Calculated properties

trigonal TlYNbO2 (#164) by r2SCAN -> unit-cell volume (10 atoms) 190.8 Å³, volume per atom 19.08 Å³
monoclinic Hf4Zr2In3N3 (#15) by r2SCAN -> unit cell volume (Z = 4) 815.0 Å³
trigonal CdHg5Te6 (#156) by BEEF-vdW -> cell volume V (Z = 1) 457.8 Å³
trigonal EuSnNSb (#156) by PBE -> volume of the unit cell (Z = 1) 98.67 Å³
trigonal Zn3S2Te (#156) by Stillinger-Weber (force field) -> volume of the unit cell (6 atoms) 137.3 Å³, volume per atom 22.89 Å³
AuCuSO (R3m) by PBEsol -> cell volume (hexagonal axes) 207.1 Å³, number of formula units Z 3
orthorhombic PdBr2 (#58) by r2SCAN -> cell volume (Z = 2) 177.8 Å³
Na3Pa3UN8 (R-3m) by r2SCAN -> cell volume V (hexagonal axes) 735.8 Å³, number of formula units Z 3
orthorhombic CdHg3STe3 (#25) by PBE -> cell volume V (8 atoms) 272.6 Å³
orthorhombic La3ScH4I8 (#44) by HSE06+D3 -> unit cell volume 925.7 Å³, number of atoms in the cell 32, volume per atom 28.93 Å³
tetragonal Ti2Ta2In (#139) by r2SCAN -> unit cell volume 182.1 Å³, number of formula units Z 2, volume per atom 18.21 Å³
orthorhombic Mg2SnO4 (#55) by rigid-ion Morse (force field) -> unit-cell volume 156.3 Å³, number of atoms in the cell 14